Computed values

Crystal & Symmetry & System & Functional & Remark & Surface energy σ [J m-2] \\
\hline
Ca$_2$ZnSi$_3$ & #69 & (001) slab, half a layer of Ca termination above 2 Si & r2SCAN meta-GGA & - & 1.10 \\
Fe$_{13}$Ir$_3$ & #123 & (110) slab & r2SCAN meta-GGA & - & 2.54 \\
FeSbSe & #14 & (001) slab, slab thickness = 11.3 Å & r2SCAN meta-GGA & doubtful & 0.61 \\
Mo2N & I41/amd & (100) surface & r2SCAN meta-GGA & - & 2.02 \\
KHSe3 & P-1 & (001) surface, 12.6 Å film & DFT (PBEsol) & - & 0.21 \\
TlBi$_3$Te$_2$I$_6$ & #5 & (010) slab & r2SCAN+rVV10 & - & 0.23 \\
La$_2$TeBr$_2$ & #166 & (0001) slab & r2SCAN+rVV10 & - & 0.11 \\
CdGeS$_2$ & #166 & (10$\bar{1}$7) slab & r2SCAN+rVV10 & - & 0.46 \\